First-principles data

rhombohedral Ca2BN2Cl (R-3m, rhombohedral) by r2SCAN => volume of the unit cell (hexagonal axes) 315.9 Å³, number of atoms in the cell 18
hexagonal Li2AuBi (P63/mmc, hexagonal) by r2SCAN => volume of the unit cell (8 atoms) 173.9 Å³
cubic InBr (Pm-3m, cubic) by LDA => volume of the unit cell (2 atoms) 55.55 Å³
cubic IrRhAl2 (Fm-3m, cubic) by optB88-vdW => volume of the unit cell (Z = 4) 221.1 Å³